DFT results

AgCsO (I4/mmm), C dopant on an O site; r2SCAN+rVV10 with HSE06 band edges; number of unpaired electrons (q = +2) 0.00; number of unpaired electrons (q = +1) 1; number of unpaired electrons (q = 0) 2; number of unpaired electrons (q = -1) 1
La₃BO₃N₂ (Pnma), Be dopant on a B site; r2SCAN with HSE06 band edges; number of unpaired electrons (q = 0) 1; number of unpaired electrons (q = -1) 0.00
Sn₂ZnMgAs₄ (I-4), Mg antisite on the Sn site, crystallographic site 2d, (x, y, z) = (0, 0.5, 0.75); r2SCAN+rVV10 with HSE06 band edges (remark: further charges may be stable); number of unpaired electrons (q = -1) 1; number of unpaired electrons (q = -2) 0.00
niobium oxytrifluoride (Cmcm), O interstitial; r2SCAN+rVV10 with HSE06 band edges; number of unpaired electrons (q = +2) 0.00; number of unpaired electrons (q = +1) 1; number of unpaired electrons (q = 0) 0.00; number of unpaired electrons (q = -2) 0.00
BiSr₄I₅ (C2/m), Te dopant on an I site, atomic position 4i: 0.33, 0, 0.15; r2SCAN+rVV10 with HSE06 band edges (remark: further charges may be stable); number of unpaired electrons (q = 0) 1; number of unpaired electrons (q = -1) 0.00
Ga2O3 (Pbcn), N on O's site, site 8d at 0.15 0.39 0.4; r2SCAN with HSE06 band edges (remark: further charges may be stable); number of unpaired electrons (q = +3) 0.00; number of unpaired electrons (q = +2) 1; number of unpaired electrons (q = +1) 0.00; number of unpaired electrons (q = 0) 1; number of unpaired electrons (q = -1) 0.00
Zr₇Ba₂O₁₆ (R-3), F dopant on an O site, 18f (0.01, 0.27, 0.96); r2SCAN with HSE06 band edges (remark: further charges may be stable); number of unpaired electrons (q = +1) 0.00; number of unpaired electrons (q = 0) 1
BeZnGe₂N₄ (I-4), O dopant on a N site; r2SCAN with HSE06 band edges; number of unpaired electrons (q = +1) 0.00; number of unpaired electrons (q = 0) 1; number of unpaired electrons (q = -1) 0.00
AlInCu₂Se₄ (I-4), Cu antisite on the In site; r2SCAN with HSE06 band edges (remark: further charges may be stable); number of unpaired electrons (q = 0) 2; number of unpaired electrons (q = -1) 1; number of unpaired electrons (q = -2) 0.00
SbSiTe₃ (R-3), O dopant on a Te site; r2SCAN+rVV10 with HSE06 band edges; number of unpaired electrons (q = 0) 0.00; number of unpaired electrons (q = -1) 1
titanite-type CaGe2O5 (C2/c), Li on Ca's site; r2SCAN with HSE06 band edges (remark: further charges may be stable); number of unpaired electrons (q = 0) 1; number of unpaired electrons (q = -1) 0.00
Ba₃Nb₂O₁₈P₄ (P-1), Nb interstitial; r2SCAN with HSE06 band edges (remark: further charges may be stable); number of unpaired electrons (q = +5) 0.00; number of unpaired electrons (q = +4) 1; number of unpaired electrons (q = +3) 2; number of unpaired electrons (q = +2) 3; number of unpaired electrons (q = +1) 0.00
FeAs₄ (C222₁), As monovacancy, Wyckoff position 8c at (0.22, 0.48, 0.7); r2SCAN with HSE06 band edges; number of unpaired electrons (q = -1) 0.00; number of unpaired electrons (q = -2) 1
LiAlTe2 (I-42d), Al on Li's site; r2SCAN+rVV10 with HSE06 band edges; number of unpaired electrons (q = +2) 0.00; number of unpaired electrons (q = +1) 1; number of unpaired electrons (q = 0) 0.00; number of unpaired electrons (q = -1) 1; number of unpaired electrons (q = -2) 0.00
beta-tantalum oxynitride (P2₁/c), Si dopant on a N site; r2SCAN with HSE06 band edges; number of unpaired electrons (q = +3) 0.00; number of unpaired electrons (q = +2) 1; number of unpaired electrons (q = +1) 2; number of unpaired electrons (q = 0) 1
alpha-arsenic triselenide, Ge dopant on an As site, on the 4e position, fractional coordinates 0.37, 0.2, 0.76; r2SCAN+rVV10 with HSE06 band edges; number of unpaired electrons (q = +1) 0.00; number of unpaired electrons (q = 0) 1; number of unpaired electrons (q = -1) 0.00